First-principles data

Task: estimate the r2SCAN+rVV10 result for CuNi₃V₄Te₈ in Pm (remark: the magnetic order is undecided).
Answer: magnetic moment 0.3 μ_B/atom

Task: estimate the r2SCAN with HSE06 band edges result for magnesium at the copper position (MgCu) in Cu₂Al₂SeS₃ in C2.
Answer: E_ZPL (hole capture, initial charge -1) 2.08 eV, Franck–Condon shift for hole capture at charge -1 0.63 eV, average phonon energy ⟨ħω⟩ for hole trapping at a defect of charge -1 32 meV, classical energy barrier for hole capture by multiphonon emission at charge -1 0.83 eV, peak photon energy emitted if hole capture by the -1 charge state is radiative 1.45 eV and emission bandwidth at 300 K for hole capture by a center of charge -1 0.45 eV

Q: What does r2SCAN+rVV10 give for Sr₂CaS₃ in P3̄m1 (600 K)?
A: The lattice thermal conductivity κL is 3.9 W m⁻¹ K⁻¹, the κL (isotopically pure) is 3.9 W m⁻¹ K⁻¹, the lattice thermal conductivity at a crystallite size of 100 nm is 2.8 W m⁻¹ K⁻¹, the thermal diffusivity of the lattice is 2.5 mm²/s, the constant-volume volumetric heat capacity ρc_v is 1.58 MJ/(m³ K) and the specific-heat-weighted anharmonic phonon linewidth in percent of frequency is 2.4.

Q: What does r2SCAN+U give for an orthorhombic chromium vanadate(010) slab (top layer a half-occupied layer of Cr, then 2 O, from the bulk band edges)?
A: The surface ionisation energy is 8.0 eV.